ScAsSe2Te [R3m] by PBE+D3(BJ) => cell volume V (hexagonal axes, 15 atoms) 360.3 Å³